DFT results

At the HSE06 level, HgCuSeCl [Pbam] shows an optical permittivity ε_opt of 5.92, a refractive index (RI) of 2.43, a n_max − n_min of 0.276, a reflectivity below the band gap of 0.174 and an electronic polarizability volume of 14.3 Å³ per formula unit.